Simulation summary

When CuPt3Sr2Sb4 [P-4m2, No. 115] is calculated with r²SCAN, the imaginary dielectric function ε2 (interband only) at 3 eV is 10 and the imaginary dielectric function ε2 (interband only) at 5 eV is 7.6.
We ran r²SCAN on PdIn4 [P4/mmm] and found that its imaginary dielectric function ε2 (interband only) at 0.5 eV is 91, its imaginary dielectric function ε2 (interband only) at 0.75 eV is 53, its imaginary dielectric function ε2 (interband only) at 1 eV is 27, its imaginary dielectric function ε2 (interband only) at 1.25 eV is 23, its imaginary dielectric function ε2 (interband only) at 1.5 eV is 25 and its imaginary dielectric function ε2 (interband only) at 2 eV is 16.